First-principles data

Ir₃Nb in Pm3̄m by revPBE (remark: without LO-TO splitting) => highest optical phonon frequency at Γ 162 cm⁻¹
AlCu₂Ti in P4mm by PET-OMAD-S (machine-learned potential) (remark: without LO-TO splitting) => highest optical phonon frequency at Γ 300 cm⁻¹